DFT (r2SCAN) gives Mg3In2Sn (P4/mmm, tetragonal) a shear modulus of 18.5 GPa, a Young's modulus of 49.3 GPa, a Poisson ratio of 0.33, a density of 5.09 g/cm³, a hydrostatic bulk modulus of 48.5 GPa and a universal anisotropy index of 0.33.

DFT (r2SCAN) gives Ti3B4 (Immm, orthorhombic) a shear modulus of 226 GPa and a Young's modulus of 513 GPa.

DFT (r2SCAN) gives RuSb2O6 (P42/mnm) a shear modulus of 86 GPa and a Young's modulus of 225 GPa.

DFT (r2SCAN) gives La2Zn2In (Cmmm, orthorhombic) a shear modulus of 24.5 GPa, a Young's modulus of 63.6 GPa, a Poisson ratio of 0.30, a density of 6.71 g/cm³, a hydrostatic bulk modulus of 50.5 GPa and a universal anisotropy index of 1.3.

DFT (r2SCAN) predicts that Pd8Al (I4/mmm) has a shear modulus of 48.2 GPa, a Young's modulus of 133 GPa, a Poisson ratio of 0.38, a density of 11 g/cm³, a hydrostatic bulk modulus of 185 GPa and a universal anisotropy index of 2.1.

DFT (r2SCAN) gives Ag2MgSiTe4 (I-42m, tetragonal) a shear modulus of 14 GPa and a Young's modulus of 38 GPa.

r2SCAN+rVV10 predicts that Li2Mg3Si2 (R-3m, rhombohedral) has a shear modulus of 38 GPa and a Young's modulus of 92 GPa.

DFT (r2SCAN) gives Ca2Ni7 (R-3m, rhombohedral) a shear modulus of 59 GPa and a Young's modulus of 152 GPa.

DFT (r2SCAN) gives Ca2Cu2Al (Immm, orthorhombic) a shear modulus of 28.7 GPa, a Young's modulus of 72.9 GPa, a Poisson ratio of 0.27, a density of 3.70 g/cm³, a hydrostatic bulk modulus of 52.4 GPa and a universal anisotropy index of 0.72.

DFT (r2SCAN) predicts that MgZrNi2Bi2 (I-42d) has a shear modulus of 57.2 GPa, a Young's modulus of 144 GPa, a Poisson ratio of 0.25, a density of 8.99 g/cm³, a hydrostatic bulk modulus of 97.7 GPa and a universal anisotropy index of 0.05.

DFT (r2SCAN) gives SrGa2Si2O8 (P21/c) a shear modulus of 35.5 GPa, a Young's modulus of 92.2 GPa, a Poisson ratio of 0.30, a density of 3.79 g/cm³, a hydrostatic bulk modulus of 75.6 GPa and a universal anisotropy index of 0.47.

DFT (r2SCAN) predicts that YHfCu (Cmcm, orthorhombic) has a shear modulus of 43.7 GPa, a Young's modulus of 112 GPa, a Poisson ratio of 0.28, a density of 8.57 g/cm³, a hydrostatic bulk modulus of 83.5 GPa and a universal anisotropy index of 0.12.

DFT (r2SCAN) gives Ti2VTe4 (C2/m) a shear modulus of 36 GPa and a Young's modulus of 89 GPa.

r2SCAN+U gives Ni2FeNbO6 (R3) a shear modulus of 76.8 GPa, a Young's modulus of 203 GPa, a Poisson ratio of 0.32, a density of 5.75 g/cm³, a hydrostatic bulk modulus of 192 GPa and a universal anisotropy index of 0.09.

DFT (r2SCAN) predicts that Sc2Co2Si2C (C2/m) has a shear modulus of 89.6 GPa, a Young's modulus of 226 GPa, a Poisson ratio of 0.26, a density of 4.86 g/cm³, a hydrostatic bulk modulus of 156 GPa and a universal anisotropy index of 0.23.

DFT (r2SCAN) predicts that CaPd3In2 (P63/mmc, hexagonal) has a shear modulus of 36.4 GPa, a Young's modulus of 96.4 GPa, a Poisson ratio of 0.32, a density of 8.42 g/cm³, a hydrostatic bulk modulus of 87.4 GPa and a universal anisotropy index of 0.17.

DFT (r2SCAN) predicts that CsCN7 (P212121) has a shear modulus of 5.9 GPa, a Young's modulus of 15.3 GPa, a Poisson ratio of 0.28, a density of 2.76 g/cm³, a hydrostatic bulk modulus of 10.8 GPa and a universal anisotropy index of 1.1.

DFT (r2SCAN) gives Co2NbGa (Fm-3m, cubic) a shear modulus of 99.4 GPa, a Young's modulus of 257 GPa, a Poisson ratio of 0.29, a density of 8.96 g/cm³, a hydrostatic bulk modulus of 206 GPa and a universal anisotropy index of 0.62.

r2SCAN+U+rVV10 predicts that CuGa2Si4O12 (P21, monoclinic) has a shear modulus of 36 GPa and a Young's modulus of 91 GPa.

DFT (r2SCAN) gives NbNi2Rh (P4/mmm, tetragonal) a shear modulus of 118 GPa, a Young's modulus of 304 GPa, a Poisson ratio of 0.29, a density of 10.1 g/cm³, a hydrostatic bulk modulus of 242 GPa and a universal anisotropy index of 0.30.

r2SCAN+U gives Cu3CdFe4O12 (Im-3, cubic) a shear modulus of 86.7 GPa, a Young's modulus of 228 GPa, a Poisson ratio of 0.31, a density of 6.03 g/cm³, a hydrostatic bulk modulus of 204 GPa and a universal anisotropy index of 0.00.

r2SCAN+rVV10 predicts that Cu2Al2Te3S (C2, monoclinic) has a shear modulus of 29.4 GPa, a Young's modulus of 76.6 GPa, a Poisson ratio of 0.30, a density of 5.04 g/cm³, a hydrostatic bulk modulus of 65.0 GPa and a universal anisotropy index of 0.75.

DFT (r2SCAN) gives Mn2Fe3Ge (P63/mmc, hexagonal) a shear modulus of 77 GPa and a Young's modulus of 191 GPa.

DFT (r2SCAN) predicts that BaCuIn4 (Cmcm, orthorhombic) has a shear modulus of 26.0 GPa, a Young's modulus of 65.7 GPa, a Poisson ratio of 0.26, a density of 7.11 g/cm³, a hydrostatic bulk modulus of 46.0 GPa and a universal anisotropy index of 0.33.

DFT (r2SCAN) predicts that MgAl2TiN4 (Pmn21, orthorhombic) has a shear modulus of 88 GPa and a Young's modulus of 226 GPa.

DFT (r2SCAN) predicts that CaMg4Ga2 (Cmmm, orthorhombic) has a shear modulus of 27.0 GPa, a Young's modulus of 67.3 GPa, a Poisson ratio of 0.25, a density of 2.89 g/cm³, a hydrostatic bulk modulus of 44.2 GPa and a universal anisotropy index of 0.35.

DFT (r2SCAN) predicts that LiZr2Co4Pd2In3 (Immm) has a shear modulus of 61 GPa and a Young's modulus of 157 GPa.

DFT (r2SCAN) gives Ca3Au7Sn2Ge2 (Imm2) a shear modulus of 26.5 GPa, a Young's modulus of 71.7 GPa, a Poisson ratio of 0.35, a density of 10.6 g/cm³, a hydrostatic bulk modulus of 81.0 GPa and a universal anisotropy index of 0.65.

r2SCAN+rVV10 predicts that Nb2SiS10 (P21212, orthorhombic) has a shear modulus of 11.2 GPa, a Young's modulus of 27.7 GPa, a Poisson ratio of 0.24, a density of 2.77 g/cm³, a hydrostatic bulk modulus of 13.3 GPa and a universal anisotropy index of 3.3.

r2SCAN+rVV10 gives Ta5Ge3B (P63/mcm, hexagonal) a shear modulus of 128 GPa and a Young's modulus of 322 GPa.

r2SCAN+U predicts that orthorhombic perovskite LuCoO3 has a shear modulus of 116 GPa, a Young's modulus of 299 GPa, a Poisson ratio of 0.28, a density of 9.41 g/cm³, a hydrostatic bulk modulus of 229 GPa and a universal anisotropy index of 0.22.

r2SCAN+rVV10 predicts that HgCd2S3 (Cmc21, orthorhombic) has a shear modulus of 14.9 GPa, a Young's modulus of 41.5 GPa, a Poisson ratio of 0.39, a density of 5.72 g/cm³, a hydrostatic bulk modulus of 62.4 GPa and a universal anisotropy index of 0.23.